When HfSTe [P-6m2] is calculated with DFT (LDA), the near-Fermi-level density of states (DOS, window half-width ≈ 0.4 eV) is 0.572 states/eV per atom.
We ran optB88-vdW on a W-on-Hf substitution (site 1 of 2) in ordered Hf0.75Ti0.25N [Pmmm] (on 1 of 12 sublattice sites) and found that its near-Fermi-level density of states (DOS, window half-width ≈ 0.4 eV) is 0.344 states/eV per atom.
We ran LAK on MgLu [R-3m] and found that its near-Fermi-level density of states (DOS, window half-width ≈ 0.4 eV) is 0.785 states/eV per atom.
When ordered Al0.75In0.25 [I4/mmm] is calculated with DFT (LDA), the near-Fermi-level density of states (DOS, window half-width ≈ 0.4 eV) is 0.415 states/eV per atom and the alloy formation energy referenced to the I4/mmm phases of indium and aluminum is 135.9 meV per atom.
When gray tin (Sn) is calculated with DFT-PBEsol, the near-Fermi-level density of states (DOS, window half-width ≈ 0.4 eV) is 0.086 states/eV per atom.
When Ti6GaAl5 [C2/m] is calculated with PW91, the near-Fermi-level density of states (DOS, window half-width ≈ 0.4 eV) is 0.848 states/eV per atom.
We ran DFT-PBE on Sc3TiRu4 [Im-3m] (remark: doubtful) and found that its near-Fermi-level density of states (DOS, window half-width ≈ 0.4 eV) is 0.679 states/eV per atom.
We ran DFT-PBEsol on CaTiB4C4 [P4/m] and found that its near-Fermi-level density of states (DOS, window half-width ≈ 0.4 eV) is 0.158 states/eV per atom.